First-principles data

According to PET-MAD-S 1.6 (machine-learned potential), Sc₃Pd₂Al₃Si (scandium palladium aluminum silicide) (P6̄2m) has a unit cell volume of 157.6 Å³ and a number of atoms in the cell of 9.
At the DFT-r2SCAN level, VOF (P2₁/c) shows a unit cell volume of 120.8 Å³ and a number of formula units Z of 4.
According to PBE+U, K₂TaVO₆ (potassium tantalum vanadium oxide) (Fm3̄m) has a unit cell volume of 484.8 Å³ and a number of atoms in the cell of 40.
According to HSE06+D3, BiCuO2 (P21/m) has a conventional cell volume of 124.5 Å³, a number of formula units Z of 2 and a volume per atom of 15.56 Å³.